Computed values

KBiTi2O6 [I-42m] was studied in MACE-MPA-0+D3(BJ) (machine-learned potential), where its unit cell volume (Z = 2) equals 234.6 Å³.

CaZnF4 [I41/a, #88] was studied in SevenNet-0 (machine-learned potential), where its cell volume equals 321.1 Å³ and its number of formula units Z equals 4.

Within rigid-ion Morse (force field), ferroelectric orthorhombic zirconia is found to have a conventional cell volume of 136.9 Å³, a number of formula units Z of 4 and a volume per atom of 11.41 Å³.

tetragonal germanium dioxide was studied in RPBE, where its unit cell volume (6 atoms) equals 61.48 Å³.